Calculated properties

Ag2 Al1 (#63) was studied in GGA-PBEsol, where its unit cell volume equals 192.8 Å³ and its number of formula units Z equals 4.

Bi2 In1 Tl1 (#123) was studied in GGA-PBEsol, where its unit cell volume equals 116.6 Å³, its number of atoms in the cell equals 4 and its volume per atom equals 29.14 Å³.

Ga3 In4 P6 Sb1 (#160) was studied in r²SCAN, where its unit cell volume (hexagonal axes) equals 1033 Å³ and its number of formula units Z equals 3.

ordered Cd0.4Zn0.6S (#160) was studied in AM05, where its unit cell volume (hexagonal axes, 30 atoms) equals 657.6 Å³ and its volume per atom equals 21.92 Å³.

Within r2SCAN+U, I8 Pu1 Rb6 (#148) is found to have a unit cell volume (hexagonal axes, 45 atoms) of 2190 Å³.

Pb1 Se3 Te2 Zn4 (#160) was studied in PET-MAD-S 1.6 (machine-learned potential), where its unit cell volume (hexagonal axes) equals 825.3 Å³ and its number of formula units Z equals 3.

bismuth disulfide (#12) was studied in r2SCAN+D3(BJ), where its unit cell volume (Z = 8) equals 575.3 Å³.

Within GGA-PBEsol, Al1 Bi2 Fe1 S6 (#146) is found to have a unit cell volume (hexagonal axes, 30 atoms) of 629.0 Å³ and a volume per atom of 20.97 Å³.

Within HSE06, Cd2(SO4)S (I-42d) is found to have a unit cell volume (Z = 4) of 589.1 Å³ and a volume per atom of 18.41 Å³.

Within r²SCAN, Cu2 Hf1 Si2 (#139) is found to have a unit cell volume of 140.2 Å³, a number of atoms in the cell of 10 and a volume per atom of 14.02 Å³.

Within GAM, gallium arsenide (#107) is found to have a unit cell volume of 89.61 Å³ and a number of atoms in the cell of 4.

Be1 O6 Ta2 (#136) was studied in r²SCAN, where its unit cell volume equals 186.8 Å³ and its number of atoms in the cell equals 18.

Within GGA-PBEsol, Ag8SiS6 (Pna21) (remark: it relaxed far from the starting structure) is found to have a unit cell volume of 1132 Å³ and a number of atoms in the cell of 60.

Within GGA-PBE, K2 O7 Pb2 Si2 (#147) is found to have a unit cell volume (Z = 1) of 223.6 Å³.

HfTiO4 (C2/m) was studied in GGA-PBE, where its unit cell volume equals 312.5 Å³, its number of atoms in the cell equals 24 and its volume per atom equals 13.02 Å³.

Within r2SCAN+rVV10, GeF2 (P41212) is found to have a unit cell volume (Z = 4) of 186.7 Å³ and a volume per atom of 15.56 Å³.